According to r2SCAN, monoclinic Sr2Sb2O2Te3 (C2/m, No. 12) has a unit cell volume (Z = 2) of 498.1 Å³.
According to MACE-MPA-0 (machine-learned potential), monoclinic Ga2Al2N3As (Cm, No. 8) has a unit cell volume of 223.0 Å³ and a number of formula units Z of 2.
At the PBE level, rhombohedral RuNiSi4 (R-3m, No. 166) shows a unit cell volume (hexagonal axes) of 258.5 Å³ and a number of atoms in the cell of 18.
According to LDA, tetragonal AgGa2 (P4/mmm, No. 123) has a unit cell volume (Z = 1) of 51.24 Å³ and a volume per atom of 17.08 Å³.
According to r2SCAN+rVV10, monoclinic Fe2Ni3 (C2/m, No. 12) has a unit cell volume of 109.7 Å³ and a number of atoms in the cell of 10.
At the MACE-MPA-0 (a learned potential that was trained on PBE), at its own relaxed structure and not DFT's level, wurtzite cadmium(II) selenide (P6_3mc, No. 186) shows a unit cell volume (4 atoms) of 121.2 Å³ and a volume per atom of 30.29 Å³.
According to r2SCAN, Si(OH)2F2 (P21/c) has a unit cell volume (Z = 4) of 226.8 Å³.
At the r2SCANh level, cubic RhAsSe (P2_13, No. 198) shows a unit cell volume of 210.2 Å³ and a number of formula units Z of 4.
According to r2SCAN-L, Nb3Cu2Al (P4/mmm) has a unit cell volume (6 atoms) of 93.13 Å³.
At the r2SCAN+U level, MnFe2F8 (Fmmm) shows a unit cell volume (88 atoms) of 1192 Å³ and a volume per atom of 13.55 Å³.
According to PBEsol, monoclinic Y4Se3STe2 (C2, No. 5) has a unit cell volume of 608.5 Å³ and a number of atoms in the cell of 20.
At the r2SCAN+rVV10 level, Rb3ErBi2S6 (C2/m) shows a unit cell volume (Z = 2) of 664.3 Å³.
According to PBEsol, tetragonal CuAl4 (I4/mmm, No. 139) has a unit cell volume of 149.3 Å³ and a number of formula units Z of 2.
According to PBE, EuAl3Ga (I4mm) has a unit cell volume of 206.3 Å³ and a number of formula units Z of 2.
At the PET-MAD-S 1.6 (machine-learned potential) level, rhombohedral Sc3YGaN5 (R3m, No. 160) shows a unit cell volume (hexagonal axes) of 345.8 Å³ and a number of atoms in the cell of 30.
According to r2SCAN, α-quartz germanium(IV) oxide (P3_121, No. 152) has a unit cell volume of 122.3 Å³, a number of formula units Z of 3 and a volume per atom of 13.59 Å³.
According to PBEsol, lacunar spinel GaTa4Se8 has a unit cell volume (Z = 4) of 1106 Å³ and a volume per atom of 21.27 Å³.
At the r2SCAN level, tetragonal Ni2Pd4Ag (I4/mmm, No. 139) shows a unit cell volume of 197.7 Å³, a number of atoms in the cell of 14 and a volume per atom of 14.12 Å³.
At the r2SCAN+rVV10 level, Nb8Sn3C6 (P-6m2) shows a unit cell volume (17 atoms) of 240.6 Å³.
At the PBEsol+D3(BJ) level, tetragonal Rb6Au4BrCl (I4/mmm, No. 139) shows a unit cell volume of 713.3 Å³ and a number of formula units Z of 2.
According to r2SCAN, tetragonal silicon monophosphide (P4_2/m, No. 84) has a unit cell volume of 586.1 Å³, a number of atoms in the cell of 24 and a volume per atom of 24.42 Å³.
At the PBE level, zinc-blende technetium mononitride shows a unit cell volume (Z = 4) of 95.32 Å³.
At the r2SCAN+D3 level, Ba2NiWO6 (Fm-3m) shows a unit cell volume of 520.4 Å³ and a number of atoms in the cell of 40.
At the r2SCAN level, cubic LiPt7 (Fm-3m, No. 225) shows a unit cell volume of 473.6 Å³ and a number of formula units Z of 4.